crystal & symmetry & functional & result \\
\hline
ordered Cs$_{0.5}$K$_{0.5}$Cl & R-3m & r2SCAN + SOC & VB split-off energy 0.14 eV; valence-band spin splitting Δ$_{v}$ 0.00 meV; linear spin-splitting coefficient for holes 0.00 eV Å; conduction-band spin splitting Δ$_{c}$ 0.00 meV; CB spin-splitting coefficient α 0.00 eV Å \\
anti-Ruddlesden–Popper Ca$_{4}$As$_{2}$O & - & r2SCAN + SOC & VB split-off energy 0.24 eV; valence-band spin splitting Δ$_{v}$ 0.00 meV; linear spin-splitting coefficient for holes 0.00 eV Å; conduction-band spin splitting Δ$_{c}$ 0.00 meV; CB spin-splitting coefficient α 0.00 eV Å \\
ordered ZnTe$_{0.25}$Se$_{0.75}$ & P-43m & r2SCAN + SOC & VB split-off energy 0.53 eV; valence-band spin splitting Δ$_{v}$ 0.00 meV; conduction-band spin splitting Δ$_{c}$ 0.00 meV \\
Na$_{2}$KSb & Fm-3m & r2SCAN + SOC & VB split-off energy 0.54 eV; valence-band spin splitting Δ$_{v}$ 0.00 meV; linear spin-splitting coefficient for holes 0.00 eV Å; conduction-band spin splitting Δ$_{c}$ 0.00 meV; CB spin-splitting coefficient α 0.00 eV Å \\